Computed values

Calculations on a Li atom occupying a Sr lattice site (LiSr) in O$_{16}$Sr$_2$Zr$_7$ (R-3, #148) with r²SCAN with HSE06 band edges yield a transition level above valence band (+2/+1) of 0.98 eV, a transition level below conduction band (+2/+1) of 4.68 eV, a transition level above valence band (+1/-1) of 1.31 eV and a transition level below conduction band (+1/-1) of 4.36 eV.
With DFT (r2SCAN), we obtain for CrGeS$_3$ (P2$_1$/m, #11) a Neel temperature of 447 K, a mean field temperature of 674 K, a Curie Weiss temperature of 28 K, a magnon bandwidth of 165 meV, a fastest magnon speed of 56 km/s and a slowest magnon speed of 10 km/s.
Calculations on Ca$_2$O$_3$V (Immm, #71) with hybrid DFT (HSE06) yield a largest spin moment on one atom of 2.587 μB.
With DFT (r2SCAN), we obtain for AgAu3Zn2 (Cmmm) (remark: elastically unstable) an elastic constant (C11) of 184 GPa, an elastic constant (C12) of 75.7 GPa, an elastic constant (C13) of 124 GPa, an elastic constant (C22) of 186 GPa, an elastic constant (C23) of 125 GPa and an elastic constant (C33) of 140 GPa.
With r²SCAN with HSE06 band edges, we obtain for a native O interstitial ($\mathrm{O_{i}}$) in fergusonite LuO$_4$Ta (C2/c, #15) (at the defect's most favorable μ limit) (remark: further charges may be stable) a formation energy with Fermi level in mid gap of 2.71 eV.
Calculations on the (111) surface of Zr3Sn (Pm-3m) (12.7 Å film) with DFT (PBEsol) yield a density of states within about 0.2 eV of the Fermi level of 1.175 states/eV per atom.
Calculations on CuAu8Zn2 (C2/m) with DFT (r2SCAN) yield a colour CIELAB (L*) of 87, a colour CIELAB (a*) of 6, a colour CIELAB (b*) of 18 and a colour CIELAB (C*) of 19.
Calculations on a neutral Sn-on-Ag antisite (SnAg) (12-fold site) in Ag$_5$InSn (P4/mmm, #123) (28-atom supercell, referenced to the pure elements) with hybrid DFT (HSE06) (remark: doubtful: it includes the strain energy of another functional's geometry) yield a formation energy of 0.6 eV.
With DFT (PBEsol), we obtain for a (11-20)-oriented surface of CdPb$_4$S$_3$Se$_2$ (R3m, #160) (thickness t = 6.2 Å) (remark: doubtful: the cell's symmetry or starting geometry may have kept it from a lower structure) a surface energy of 0.5 J/m².
With DFT (r2SCAN), we obtain for Au$_2$GaInSr (P4/nmm, #129) an interband ε2 (0.5 eV) of 98, an interband ε2 (0.75 eV) of 49, an interband ε2 (1 eV) of 37, an interband ε2 (1.25 eV) of 35, an interband ε2 (1.5 eV) of 27 and an interband ε2 (2 eV) of 14.
With DFT (r2SCAN), we obtain for IrSi on Si(111) an interface energy of 0.864 J/m².
Calculations on a SnSe(100) (Pnma)/rhombohedral BaNiF$_6$(11-20) junction with r²SCAN+rVV10 with HSE06 band edges yield a valence offset (film less substrate) of 3.51 eV and a conduction offset (film less substrate) of 0.52 eV.
With hybrid DFT (HSE06), we obtain for Cs$_3$HoSe$_6$Y$_2$ (C2/m, #12) a magnetic moment of 0.3 μB per atom.
Calculations on Ga$_2$Pu (P6/mmm, #191) with DFT (r2SCAN) yield an interband ε2 (3 eV) of 18 and an interband ε2 (5 eV) of 9.2.
With r²SCAN+rVV10, we obtain for C8H13NO3S (P21) a mean Bader basin volume (C) of 7.8 Å³, a mean Bader basin volume (H) of 6.4 Å³, a mean Bader basin volume (O) of 16.6 Å³, a mean Bader basin volume (N) of 14.0 Å³ and a mean Bader basin volume (S) of 27.3 Å³.
Calculations on IrSc$_6$Sn$_2$ (P-62m, #189) with DFT (r2SCAN) yield a volume of 23 Å³ per atom.
Calculations on Zr2Fe3Sn (P63/mmc) with DFT (r2SCAN) yield a mean Bader charge (Zr) of 1.30 e, a mean Bader charge (Fe) of -0.55 e and a mean Bader charge (Sn) of -0.93 e.
Calculations on amorphous Si0.9Be0.1O1.9 on Si with dielectric-dependent PBE0 (remark: a learned potential made the glass; this method failed its lab check) yield a computed insulator gap of 9.516 eV.
Calculations on a Sb-on-Al antisite (SbAl) in Al$_8$As$_7$Sb (F-43m, #216) (Wyck. 16e, frac. coords [0.62, 0.62, 0.62]) with r²SCAN with HSE06 band edges (remark: further charges may be stable) yield an emission width at 300 K (hole capture at charge 0) of 0.27 eV.
With hybrid DFT (HSE06), we obtain for AlBr$_5$Rb$_2$ (I4mm, #107) a computed band gap of 4.4 eV.
Calculations on O$_2$Sc$_2$Te (P6$_3$/mmc, #194) with DFT (r2SCAN) yield a field gradient Vzz (Sc) of -1.13 ×10²¹ V/m², a field gradient's asymmetry (Sc) of 0.00, a quadrupole coupling size (Sc) of 6.00 MHz, a highest NQR line (Sc) of 1.29 MHz, a field gradient Vzz (O) of -2.38 ×10²¹ V/m² and a field gradient's asymmetry (O) of 0.00.
With DFT (r2SCAN), we obtain for CoFeLa (Imma, #74) (using the ScFeCo cell parameters) a density of states within about 0.2 eV of the Fermi level of 0.965 states/eV per atom, a spin polarisation near the Fermi level of -53.48 % and a largest spin moment on one atom of 2.206 μB.
Calculations on a Br atom occupying a Se lattice site (BrSe) in BiIrSe (P2$_1$3, #198) (at the defect's most favorable μ limit) with r²SCAN with HSE06 band edges (remark: further charges may be stable) yield a formation energy with Fermi level at valence band top (charge +1) of 0.61 eV and a formation energy with Fermi level at valence band top (charge 0) of 1.78 eV.
Calculations on an Y monovacancy (VY) in BiSe$_3$Y (P2$_1$/m, #11) with r²SCAN+rVV10 with HSE06 band edges (remark: further charges may be stable) yield a transition level above valence band (+1/-1) of 0.52 eV, a transition level below conduction band (+1/-1) of 1.40 eV, a transition level above valence band (-1/-3) of 0.54 eV and a transition level below conduction band (-1/-3) of 1.38 eV.
Calculations on a Ga atom occupying a Cd lattice site (GaCd) in CdMg$_3$O$_4$ (Cmmm, #65) (1/4 substitution) with r²SCAN+SOC yield a substitution energy of 0.7 eV.
Calculations on a neutral As monovacancy (VAs) in AsO$_5$Sb (P2$_1$2$_1$2$_1$, #19) (at the As-rich extreme) with DFT (r2SCAN) yield a formation energy of 9.4 eV.
With DFT (r2SCAN), we obtain for HfNi4Al (F-43m) an electrons per atom (filled shells, Hf 5d) of 3.2, a band centre from the Fermi level (filled shells, Hf 5d) of -3.17 eV, an electrons per atom (filled shells, Ni 3d) of 8.8, a band centre from the Fermi level (filled shells, Ni 3d) of -2.25 eV, an electrons per atom (filled shells, Al 3p) of 2.5 and a band centre from the Fermi level (filled shells, Al 3p) of -4.01 eV.
Calculations on p-type transport in O$_3$W (Pbcm, #57) with r²SCAN + SOC yield a Seebeck coefficient at 900 K (doping 1e+18 per cm³) of 826 μV/K, a Seebeck coefficient at 900 K (doping 1e+19 per cm³) of 628 μV/K, a Seebeck coefficient at 900 K (doping 1e+20 per cm³) of 430 μV/K and a Seebeck coefficient at 900 K (doping 1e+21 per cm³) of 234 μV/K.
Calculations on CdCl$_4$Pd (P2$_1$/c, #14) with r²SCAN+rVV10 yield a field gradient Vzz (Cd) of -7.84 ×10²¹ V/m² and a field gradient's asymmetry (Cd) of 0.39.
Calculations on LiPt (P-6m2, #187) with DFT (r2SCAN) yield a resistivity times mean free path along worst axis of 33.3 ×10⁻¹⁶ Ω m².
Calculations on FrNa$_2$S$_4$Sb (I-42m, #121) with hybrid DFT (HSE06) yield a computed band gap of 3.5 eV.
Calculations on an O monovacancy (VO) in Mg$_3$O$_4$Zn (P4/mmm, #123) (Wyck. 1d, x/a = 0.5, y/b = 0.5, z/c = 0.5) with r²SCAN with HSE06 band edges yield a transition level above valence band (+2/+1) of 2.15 eV, a transition level below conduction band (+2/+1) of 2.37 eV, a transition level above valence band (+1/0) of 2.45 eV and a transition level below conduction band (+1/0) of 2.08 eV.